First-principles data

Q: What does LDA give for Hg4 S1 Se1 Te2 (#160)?
A: The volume of the unit cell (hexagonal axes) is 732.3 Å³ and the number of formula units Z is 3.